[DFT-r2SCAN] Sc3InN2 (P63/mmc): reflectivity for light of wavelength 450 nm = 31 %, reflectivity for light of wavelength 550 nm = 48 %, reflectivity for light of wavelength 633 nm = 52 %, reflectivity for light of wavelength 650 nm = 52 %
[r2SCAN+rVV10] BaAg3Sb2 (P-3m1): reflectivity for light of wavelength 450 nm = 39 %, reflectivity for light of wavelength 550 nm = 38 %, reflectivity for light of wavelength 633 nm = 34 %, reflectivity for light of wavelength 650 nm = 32 %
[DFT-r2SCAN] TiTaAlC (P63mc): reflectivity for light of wavelength 450 nm = 43 %, reflectivity for light of wavelength 550 nm = 42 %, reflectivity for light of wavelength 633 nm = 46 %, reflectivity for light of wavelength 650 nm = 48 %
[DFT-r2SCAN] TaNb4Cu4Si4 (I4/m): reflectivity for light of wavelength 450 nm = 47 %, reflectivity for light of wavelength 550 nm = 50 %, reflectivity for light of wavelength 633 nm = 52 %, reflectivity for light of wavelength 650 nm = 52 %
[DFT-r2SCAN] ScTiTa2C4 (P2/m): reflectivity for light of wavelength 450 nm = 44 %, reflectivity for light of wavelength 550 nm = 43 %, reflectivity for light of wavelength 633 nm = 40 %, reflectivity for light of wavelength 650 nm = 39 %
[r2SCAN+rVV10] La3AsNS (P21/m): reflectivity for light of wavelength 450 nm = 29 %, reflectivity for light of wavelength 550 nm = 26 %, reflectivity for light of wavelength 633 nm = 24 %, reflectivity for light of wavelength 650 nm = 24 %
[DFT-r2SCAN] PrPd2Ga (Pnma): reflectivity for light of wavelength 450 nm = 52 %, reflectivity for light of wavelength 550 nm = 53 %, reflectivity for light of wavelength 633 nm = 53 %, reflectivity for light of wavelength 650 nm = 53 %
[DFT-r2SCAN] L12 MnPt3 (Pm-3m): reflectivity for light of wavelength 450 nm = 63 %, reflectivity for light of wavelength 550 nm = 55 %, reflectivity for light of wavelength 633 nm = 58 %, reflectivity for light of wavelength 650 nm = 60 %